First-principles data

Calculations on CoCuC8N12 (Cmmm) with rev-vdW-DF2 (remark: not the ground state; doubtful) yield a magnetic moment of 2.00 μB per formula unit.

Calculations on YSe2 (yttrium diselenide) (P4/nmm) with r²SCAN+rVV10 yield a magnetic moment of 0.00 μB per formula unit.

Calculations on IrRh14Mn (P4/mmm) with r2SCAN yield a magnetic moment of 0.00 μB per formula unit.

With r2SCAN, we obtain for CrAl2S4 (Fd-3m) a magnetic moment of 4.00 μB per formula unit.

With r2SCAN, we obtain for Gd3Sn2Si (Cmcm) a magnetic moment of 0.00 μB per formula unit.

Calculations on AgS2 (Pa-3) with r²SCAN+rVV10 yield a magnetic moment of 0.00 μB per formula unit.

Calculations on PdFeS2 (P-6m2) with HSE06 (remark: another spin order may be lower) yield a magnetic moment of 2.81 μB per formula unit.

With r2SCAN, we obtain for NiRh4Ru (Amm2) (remark: another spin order may be lower) a magnetic moment of 1.47 μB per formula unit.